{"formula": "TiV2Al", "sg": "F-43m, #216", "xc": "DFT-r2SCAN", "Ti 3d orbital occupancy per atom": 2.9, "normalized first moment of the occupied Ti 3d projected density of states about EF [eV]": -1.52, "V 3d orbital occupancy per atom": 3.9, "normalized first moment of the occupied V 3d projected density of states about EF [eV]": -1.22, "Al 3p orbital occupancy per atom": 2.7, "normalized first moment of the occupied Al 3p projected density of states about EF [eV]": -2.42}
{"formula": "ZnSn2O5", "sg": "Cmcm, #63", "xc": "DFT-r2SCAN", "O 2p orbital occupancy per atom": 5.1, "barycentre of the filled part of the O 2p band referenced to the valence band edge Ev [eV]": -2.77}
{"formula": "Cu4Au3Zn", "sg": "Immm, #71", "xc": "DFT-r2SCAN", "Cu 3d orbital occupancy per atom": 9.8, "normalized first moment of the occupied Cu 3d projected density of states about EF [eV]": -2.67, "Au 5d orbital occupancy per atom": 9.8, "normalized first moment of the occupied Au 5d projected density of states about EF [eV]": -5.08, "Zn 3d orbital occupancy per atom": 10, "normalized first moment of the occupied Zn 3d projected density of states about EF [eV]": -7.82}
{"formula": "Ta2NbMn9", "sg": "P1, #1", "xc": "DFT-r2SCAN", "Ta 5d orbital occupancy per atom": 4.2, "normalized first moment of the occupied Ta 5d projected density of states about EF [eV]": -2.27, "Nb 4d orbital occupancy per atom": 4.5, "normalized first moment of the occupied Nb 4d projected density of states about EF [eV]": -2.14, "Mn 3d orbital occupancy per atom": 5.7, "normalized first moment of the occupied Mn 3d projected density of states about EF [eV]": -2.78}
{"formula": "Cr5Si3B", "sg": "P6_3/mcm, #193", "xc": "DFT-r2SCAN", "Cr 3d orbital occupancy per atom": 5.3, "normalized first moment of the occupied Cr 3d projected density of states about EF [eV]": -2.57, "Si 3p orbital occupancy per atom": 2.8, "normalized first moment of the occupied Si 3p projected density of states about EF [eV]": -4.54, "B 2p orbital occupancy per atom": 2.4, "normalized first moment of the occupied B 2p projected density of states about EF [eV]": -4.62}
{"formula": "LaCuZn2Ga", "sg": "Imm2, #44", "xc": "DFT-r2SCAN", "La 5d orbital occupancy per atom": 2.5, "normalized first moment of the occupied La 5d projected density of states about EF [eV]": -2.05, "La 4f orbital occupancy per atom": 0.2, "normalized first moment of the occupied La 4f projected density of states about EF [eV]": -1.53, "Cu 3d orbital occupancy per atom": 9.7, "normalized first moment of the occupied Cu 3d projected density of states about EF [eV]": -3.12}
{"formula": "Rh5AgGa4", "sg": "P4/mmm, #123", "xc": "DFT-r2SCAN", "Rh 4d orbital occupancy per atom": 8.4, "normalized first moment of the occupied Rh 4d projected density of states about EF [eV]": -2.66, "Ag 4d orbital occupancy per atom": 9.8, "normalized first moment of the occupied Ag 4d projected density of states about EF [eV]": -4.25, "Ga 4s orbital occupancy per atom": 1.0, "normalized first moment of the occupied Ga 4s projected density of states about EF [eV]": -7.89}
{"formula": "Ag2Ge3Br8", "sg": "C2/m, #12", "xc": "r²SCAN+rVV10", "Ag 4d orbital occupancy per atom": 9.9, "barycentre of the filled part of the Ag 4d band referenced to the valence band edge Ev [eV]": -2.67, "Ge 4s orbital occupancy per atom": 2.0, "barycentre of the filled part of the Ge 4s band referenced to the valence band edge Ev [eV]": -6.61, "Ge 4p orbital occupancy per atom": 1.6, "Br 4p orbital occupancy per atom": 5.3}
{"formula": "La6Zn5Si", "sg": "Cmmm, #65", "xc": "DFT-r2SCAN", "Si 3p orbital occupancy per atom": 2.9, "normalized first moment of the occupied Si 3p projected density of states about EF [eV]": -1.78}
{"formula": "Ce6US12", "sg": "R-3, #148", "xc": "r²SCAN+rVV10", "Ce 5d orbital occupancy per atom": 1.8, "Ce 4f orbital occupancy per atom": 1.1, "normalized first moment of the occupied Ce 4f projected density of states about EF [eV]": -0.51, "U 6d orbital occupancy per atom": 2.6, "U 5f orbital occupancy per atom": 2.8, "normalized first moment of the occupied U 5f projected density of states about EF [eV]": -1.65}
{"formula": "Ca3Pd2Sn3", "sg": "C2/m", "xc": "DFT-r2SCAN", "Pd 4d orbital occupancy per atom": 9.5, "normalized first moment of the occupied Pd 4d projected density of states about EF [eV]": -3.33, "Sn 5s orbital occupancy per atom": 1.6, "normalized first moment of the occupied Sn 5s projected density of states about EF [eV]": -7.26, "Sn 5p orbital occupancy per atom": 3.3, "normalized first moment of the occupied Sn 5p projected density of states about EF [eV]": -2.26}
{"formula": "Sr3CaAu2", "sg": "C2/m, #12", "xc": "DFT-r2SCAN", "Au 5d orbital occupancy per atom": 9.9, "normalized first moment of the occupied Au 5d projected density of states about EF [eV]": -4.84}